crystal & space group & theory & result \\
\hline
BeZn3SeTe3 & Cm & r2SCAN+SOC & unit-cell volume 409.3 Å³; number of atoms in the cell 16 \\
CrSr2O3 & Cmcm & r2SCAN+U & unit-cell volume (24 atoms) 375.1 Å³ \\
Sn2Ge5Se5Te2 & Imm2 & r2SCAN meta-GGA & unit-cell volume 732.6 Å³; number of atoms in the cell 28 \\
ZnCu2CdO4 & P-42m & GGA-PBEsol & unit-cell volume 91.70 Å³; number of formula units Z 1; volume per atom 11.46 Å³ \\
SrO2 (strontium peroxide) & Immm & r2SCANh & unit-cell volume (24 atoms) 362.9 Å³; volume per atom 15.12 Å³ \\
Ir4TaMg3 & P4/mmm & r2SCAN meta-GGA & unit-cell volume (8 atoms) 119.9 Å³ \\
RhIrSrB2 & I-4m2 & r2SCAN meta-GGA & unit-cell volume (10 atoms) 161.8 Å³; volume per atom 16.18 Å³ \\
In3SeS & P2/m & r2SCAN+SOC & unit-cell volume 259.5 Å³; number of atoms in the cell 10 \\
Ti15ScO32 & I-4m2 & r2SCAN meta-GGA & unit-cell volume (Z = 2) 1106 Å³ \\
Nb4Al3 & I4/mmm & r2SCAN meta-GGA & unit-cell volume 243.1 Å³; number of formula units Z 2; volume per atom 17.37 Å³ \\
CsSc3Bi2Te2 & P3m1 & GGA-PBEsol & unit-cell volume (8 atoms) 241.5 Å³ \\
In2RhNi & P4/mmm & r2SCAN meta-GGA & unit-cell volume 63.68 Å³; number of atoms in the cell 4 \\
Ag2S3 & Cmcm & r2SCAN+D4 & unit-cell volume 410.2 Å³; number of atoms in the cell 20 \\
NiPdCoFe & Pmmm & MACE-MPA-0 (machine-learned potential) & unit-cell volume 50.11 Å³; number of atoms in the cell 4 \\
Zn4SSe2Te & I-4 & r2SCAN meta-GGA & unit-cell volume 372.1 Å³; number of atoms in the cell 16 \\
CoAlSi & P21/m & r2SCAN meta-GGA & unit-cell volume 80.39 Å³; number of formula units Z 2; volume per atom 13.40 Å³ \\
Sr2TiSnO6 & I4/m & GGA-PBE & unit-cell volume (Z = 2) 259.6 Å³ \\
beta-lithium aluminide & - & PBE+D3(BJ) & unit-cell volume (16 atoms) 242.2 Å³; volume per atom 15.14 Å³ \\
Mn2Y2O5 & I4/mmm & r2SCAN+U & unit-cell volume 287.5 Å³; number of atoms in the cell 18 \\
CaBaTe2 & P4/mmm & r2SCAN-L & unit-cell volume (4 atoms) 153.1 Å³; volume per atom 38.29 Å³ \\
U2Co3Al & P63/mmc & r2SCAN meta-GGA & unit-cell volume 174.8 Å³; number of atoms in the cell 12 \\
Al3ZnHf2 & R-3m & r2SCAN meta-GGA & unit-cell volume (hexagonal axes) 302.0 Å³; number of formula units Z 3 \\
famatinite-type Ga3InN4 & - & r2SCAN+D3(BJ) & unit-cell volume 195.4 Å³; number of formula units Z 2; volume per atom 12.21 Å³ \\
AgZrNb & I4mm & r2SCAN+SOC & unit-cell volume 115.0 Å³; number of formula units Z 2 \\